Calculated properties

When tetragonal SrPdAl (space group P4/nmm) is calculated with r2SCAN meta-GGA, the L* is 87, the a* is -3, the CIELAB yellow-blue coordinate b* is 16 and the colour coordinate C* (CIELAB) is 16. We ran r2SCAN meta-GGA on Lu7InCr12O48 (space group C2) and found that its total magnetic moment per atom is 0.00 μB/atom.